Computed values

Compound & Functional & Volume [Å³/atom] \\
\hline
hexagonal ErInO3 & HSE & 13.7 \\